formula & space group & theory & unit cell volume [Å³] & number of atoms in the cell \\
\hline
PaSc$_2$Rb$_3$Te$_6$ & C2/m, monoclinic & r2SCAN+rVV10 & 841.4 & 24 \\